CrMoTaC (P4mm)
functional: r²SCAN
cell volume (Z = 4): 207.8 Å³
volume per atom: 12.99 Å³